DFT results

Within HSE03, the (0 0 1) surface of Ge$_{6}$Hf$_{2}$Ta (C222) (20.7-Å-thick slab) is found to have a density of states within about 0.2 eV of the Fermi level of 0.329 states/eV per atom.